Computed values

Crystal & Space group & Functional & Remark & Net magnetic moment [μB per formula unit] \\
\hline
Ca3CdO4 & I4/mmm & r²SCAN & - & 0.00 \\
AlB2-type MnB₂ & - & revPBE & in its own antiferromagnetic order & 0.00 \\
tetragonal Ti₆MoGe & I4/mmm, #139 & r²SCAN & - & 5.43 \\
Al(OH)F2 & Cmm2 & r²SCAN & - & 0.00 \\
trigonal Cd₂FeClBr₅ & P3m1, #156 & r2SCAN+rVV10 & another spin order may be lower & 4.00 \\
triclinic C₁₈H₁₈N₄NiO₆ & P1̄, #2 & r2SCAN+rVV10 & - & 2.00 \\
triclinic Ni₁₀SiGe & P1̄, #2 & PBEsol & another spin order may be lower & 0.70 \\
monoclinic Na₂CoCl₆ & P2₁/c, #14 & r2SCAN+U & - & 1.00 \\
rhombohedral AcN & R3m, #160 & r2SCAN+rVV10 & - & 0.00 \\
triclinic CuGeP₁₄ & P1̄, #2 & r²SCAN & - & 0.00 \\
triclinic KV₆Se₈ & P1, #1 & r2SCAN+rVV10 & - & 0.00 \\
YRh2B2 & Fddd & r²SCAN & - & 0.00 \\